We ran r²SCAN on Sr4MgSi2N6 (Fddd) (T = 600 K) and found that its median speed (heat carriers along the worst direction) is 2.0 km/s and its median lifetime (heat carriers along the worst direction) is 1.9 ps.
We ran r²SCAN on Hf2IrAl3 (P6_3/mmc) and found that its shear modulus is 104 GPa, its Young's modulus is 257 GPa, its Poisson ratio is 0.24, its density is 10.5 g/cm³, its hydrostatic bulk modulus is 162 GPa and its universal anisotropy index is 0.09.